Formula & Space group & Method & Magnetic moment [μB per atom] \\
\hline
TiSnF8 & P-1 & r2SCAN+rVV10 & 0.00 \\
KAg$_2$SiTe$_4$ & I$\bar{4}$2m, no. 121 & DFT-r2SCAN & 0.00 \\
matlockite PbClF & - & r2SCAN+rVV10 & 0.00 \\
LaY & R$\bar{3}$m, no. 166 & DFT-PBEsol & 0.00 \\